Compound  Symmetry  Theory  Result
Al2NP  R3m, No. 160  rVV10  cell volume (hexagonal axes) 186.4 Å³; number of atoms in the cell 12
ZrSrO3  Imma, No. 74  r2SCAN meta-GGA  cell volume V (Z = 4) 278.4 Å³
face-centered cubic Au  -  r2SCAN meta-GGA  unit cell volume 70.26 Å³; number of atoms in the cell 4; volume per atom 17.56 Å³
Al2Fe6C  P4/mmm, No. 123  r2SCAN meta-GGA  unit cell volume 103.7 Å³; number of atoms in the cell 9; volume per atom 11.52 Å³
NbOIBr2  C2, No. 5  SevenNet-l3i5+D3(BJ) (machine-learned potential)  volume of the unit cell (Z = 4) 553.3 Å³
Sn3AsTe2  C2/m, No. 12  PET-MAD-S 1.6 (machine-learned potential)  unit cell volume (Z = 2) 352.6 Å³
AgNaCl2  P-3m1, No. 164  DFT-LDA  unit-cell volume 241.5 Å³; number of atoms in the cell 12
KH  Fm-3m, No. 225  DFT (PBE)  unit cell volume 185.0 Å³; number of atoms in the cell 8; volume per atom 23.12 Å³
CuCaSrN  Cmcm, No. 63  SevenNet-l3i5 (machine-learned potential)  unit cell volume 352.6 Å³; number of atoms in the cell 16
Zr4Co2N  Fd-3m  DFT (PBEsol)  conventional cell volume 1735 Å³; number of atoms in the cell 112; volume per atom 15.49 Å³
fcc Sn  -  CHGNet 0.3.0 (machine-learned potential)  conventional cell volume (4 atoms) 112.5 Å³; volume per atom 28.12 Å³
VAg2BaS4  I222, No. 23  PET-OMat-S (machine-learned potential)  cell volume V (16 atoms) 385.3 Å³; volume per atom 24.08 Å³